First-principles data

1. Sr2CaPd2Pt7 [R-3m, rhombohedral]: r²SCAN abs. cross section per particle volume (small sphere in water, 400–700 nm) 19 μm²/μm³, abs. cross section per particle volume (small sphere in water, 700–1350 nm) 4.2 μm²/μm³
2. Fr2NbSeI5 [I4mm, tetragonal]: GGA-PBEsol ΔEf -1.12 eV per atom
3. cubic ZnSe (110) on tetragonal SnO (001): r2SCAN+rVV10 ideal work of separation 0.365 J m⁻², minimum distance across the interface d_min 2.75 Å, interface dipole Δ 0.805 eV
4. InAsO4 [Pnma, orthorhombic], at 600 K: r²SCAN frequency at 50% cumulative lattice thermal conductivity for 100 nm grains 62 cm⁻¹, frequency at 90% cumulative lattice thermal conductivity for 100 nm grains 192 cm⁻¹
5. CaLa2FeO6 [C2/m]: r2SCAN+U avg. spin mag. moment per Fe (own + induced) 4 μB
6. m-HfO2, -2.4% uniaxial strain along [100]: GGA-PBEsol E_strained − E_unstrained 4.760 meV per atom, uniaxial stress σ (positive in tension) -5.219 GPa
7. Zr6IrSe2 [P-62m, hexagonal]: r2SCAN+rVV10 calculated band gap Eg 0.00 eV
8. Ni3AgAs3 [P21/m]: r2SCAN+rVV10 calculated band gap Eg 0.00 eV